DFT results

FrYSe2 [R-3m] (+1.6% uniaxial strain along [11-20], other dimensions held) was studied in r2SCAN, where its total energy per atom referenced to zero strain equals 1.799 meV per atom and its uniaxial stress (tension positive) equals 1.061 GPa.
Within r2SCAN+SOC, Ga₂Se₅ [No. 12] is found to have an intrinsic Seebeck coefficient at 900 K with DOS scattering of -695 μV K⁻¹.
Within r2SCAN, K₃Sc₃Se₂STe₃ [No. 8] (uniaxially strained by +0.8% along [100]) is found to have a lattice parameter a of 7.177 Å, a lattice constant b of 12.31 Å, a lattice parameter c of 8.164 Å, a volumetric mass density of 3.971 g/cm³, a ⟨dNN⟩ of 2.892 Å and a smallest first-neighbour distance of scandium of 2.653 Å.
Within HSE06, CaSn₂Sb [No. 123] (-1.5% equibiaxial strain in (001)) is found to have a density of states within about 0.2 eV of the Fermi energy of 0.451 states/eV per atom and a mean in-plane stress (negative in compression) of -1.270 GPa.
Within r2SCAN+rVV10, Cs2HgCl [Cmcm] is found to have a DOS(EF) of 0.60 per eV per atom.
orthorhombic perovskite-type CaZrO₃(001) covered by In(101) was studied in r2SCAN+rVV10 (remark: this method failed a lab check: a work of adhesion's change between two substrates), where its work of separation (WoS) equals 0.73 J/m2, its work of adhesion (limited to the metal's work of cohesion) equals 0.73 J/m2 and its contact angle θ equals 66 deg.
SrAgF₄ [No. 88] was studied in HSE06, where its calculated VBM–CBM gap equals 3.0 eV.
Within r2SCAN, the (100) surface plane of Sc₂GeO₅ [No. 62] is found to have a γ_surf of 1.1 J/m2.
Within r2SCAN+rVV10 shifted to the HSE06 gap, BaPt(CN)4·4H2O [C2/c] is found to have an index of refraction at 589 nm approximately perpendicular to the bc-plane of 1.83, a refractive index along the b axis at 589 nm of 1.85 and a n (λ = 589 nm, E at 7° to c) of 3.93. In the lab, it shows a refractive index of 1.6704 (monoclinic, yellow, at 589.6 nm).
Within HSE06, a Mg-site vacancy (V(Mg)) in MgCuP [No. 62] is found to have an acceptor ionization energy (0/-1) of 0.01 eV, a charge-state transition level (0/-1) under the CBM of 0.48 eV, a charge-state transition level (-1/-2) referenced to the VBM of 0.05 eV and a charge-state transition level (-1/-2) under the CBM of 0.45 eV.
ordered K₀.₇₅Li₀.₂₅Si [No. 62] was studied in r2SCAN, where its mean on-site interatomic force constant (IFC) for K equals 24 N/m, its mean on-site interatomic force constant (IFC) for Li equals 43 N/m and its mean on-site interatomic force constant (IFC) for Si equals 128 N/m.
Within HSE06, KNpH₂Br₈ [No. 2] is found to have a calculated VBM–CBM gap of 1.9 eV.
FeB-type TiSi (under +2.25% shear between [100] and [010]) was studied in CHGNet 0.3.0 (machine-learned potential), where its min. optical phonon freq. at Γ (imag. as negative) equals 122.4 cm^-1.
Ca₄IrAg [No. 15] was studied in r2SCAN, where its interband part of Im ε(ω) at a photon energy of 3 eV equals 5.2 and its interband part of Im ε(ω) at a photon energy of 5 eV equals 3.6.
a MgBr₂(0001) (P-3m1)/BeS(110) (F-43m) junction was studied in r2SCAN+rVV10, where its work of interfacial separation equals 0.191 J/m2, its shortest interatomic distance across the interface equals 3.64 Å and its interface dipole barrier equals -0.108 eV.
amorphous B₀.₃₉Zn₀.₃₉Si₀.₂₂O₁.₄₁₅ was studied in r2SCAN (remark: a learned potential made the glass), where its DC dielectric constant equals 6.756.
Within r2SCAN, a neutral P-site vacancy (V(P)) (site 1 of 2) in ordered InP₀.₅Sb₀.₅ [No. 164] (supercell of 36 atoms) is found to have a mean radial shift ⟨Δr⟩ of the defect's first neighbours (negative if inward) of 0.187 Å and a largest atomic shift in the host crystal of 0.222 Å.
Ni₃Cu₂Ge₂ [No. 166] was studied in r2SCAN, where its electric field gradient (EFG) Vzz at copper nuclei equals -3.29 ×10²¹ V/m², its asymmetry parameter η of the Cu EFG tensor equals 0.00, its unsigned quadrupole coupling constant (QCC) of Cu equals 17.5 MHz, its max. NQR freq. (Cu) equals 8.74 MHz, its electric field gradient (EFG) Vzz at germanium nuclei equals 10.5 ×10²¹ V/m² and its asymmetry parameter η of the Ge EFG tensor equals 0.00.
Within r2SCAN, Cu₂NiGe [No. 164] (remark: the magnetic order is undecided) is found to have a magnetization M of 0.1 μB per atom.
Ge₃Te₄ [No. 166] was studied in Boltzmann equation in r2SCAN+rVV10, where its r2SCAN BTE coherent share of κ_lat at 300 K equals 9.00 % and its average frequency-normalised phonon broadening at 300 K from r2SCAN including dispersion interactions equals 2.6 %.
C₈H₁₈N₂O₄ [No. 12] (at a pressure of 6 GPa) was studied in HSE06+D3(BJ) (remark: without LO-TO splitting), where its highest Γ-point phonon frequency equals 3233 cm^-1.
Within r2SCAN, Zr2Pt9Ga [P4/mmm] is found to have a ρλ along the worst axis of 34.8 ×10⁻¹⁶ Ω m².
Within r2SCAN+U, Mn₅V(PO₄)₆ [No. 1] is found to have a mean atomic volume of 12 A^3/atom.
Within r2SCAN, MgGaAlF₆ [No. 149] is found to have an electric field gradient (EFG) Vzz at fluorine nuclei of 5.60 ×10²¹ V/m² and an asymmetry parameter η of the F EFG tensor of 0.72.